DFT results

With r2SCAN+rVV10, we obtain for Pnma SrHfO3(010) on Pm-3m BaSnO3(100) an interfacial work of separation of 3.12 J/m2, a shortest nearest-neighbor distance across the interface of 2.02 angstrom and an interfacial dipole shift of -1.46 eV.
Calculations on Ta(100) (Im-3m)/MgO(100) (Fm-3m) with r2SCAN+rVV10 (remark: this method failed a lab check: work of separation) yield an interfacial work of separation of 0.907 J/m2.
Calculations on WSe2(0001) (P63/mmc)/ScAlN2(010) (Pmc21) [wurtzite (10-10)], lattice match 2 with r2SCAN+rVV10 yield an interfacial work of separation of 0.679 J/m2, a shortest nearest-neighbor distance across the interface of 2.89 angstrom and an interfacial dipole shift of 0.483 eV.
With r2SCAN+rVV10, we obtain for TiN(100) (Fm-3m)/HfS3(001) (P21/m) (remark: this method failed a lab check: work of separation) an interfacial work of separation of 1.05 J/m2.
With r2SCAN+rVV10, we obtain for AlAs(110) (F-43m)/AlGaAs2(112) (P-4m2) [zincblende (110)], lattice match 2 an interfacial work of separation of 1.91 J/m2, a distance between the closest film and substrate atoms of 2.44 angstrom and a potential step due to the interface dipole of -0.05 eV.
With r2SCAN+rVV10, we obtain for MoP2(010) (Cmc21)/Cr3C(001) (Pnma) an interfacial work of separation of 4.97 J/m2, a shortest nearest-neighbor distance across the interface of 2.11 angstrom and a V_CPD of 0.45 eV.
With r2SCAN+rVV10, we obtain for FeAl6(111) (Cmcm)/ZnSiO3(010) (C2/c) (remark: this method failed a lab check: work of separation) an interfacial work of separation of 1.34 J/m2.
With r2SCAN+rVV10, we obtain for ZrH2(101) (I4/mmm)/GeO2(100) (P42/mnm) (remark: this method failed a lab check: work of separation) an interfacial work of separation of 1.90 J/m2.